Simulation summary

Within r²SCAN+rVV10, BaIn4Te7 (space group P4/mbm) is found to have a computed Kane energy at the minimum direct band gap of 0.00 eV.
Ruddlesden–Popper Sr3Ti2O7 (space group I4/mmm) (gap: HSE06, wavelength: 589, thickness: 500) was studied in r2SCAN, where its computed Kane energy at the minimum direct band gap equals 0.40 eV.
Within r2SCAN, orthorhombic Ca3PbS4 (space group Pmmm) (gap: HSE06, wavelength: 589, thickness: 500) is found to have a computed Kane energy at the minimum direct band gap of 4.93 eV.
Within r²SCAN+U, orthorhombic BiMnAlO5 (space group Pbam) (gap: HSE06, wavelength: 589, thickness: 500) is found to have a computed Kane energy at the minimum direct band gap of 0.01 eV.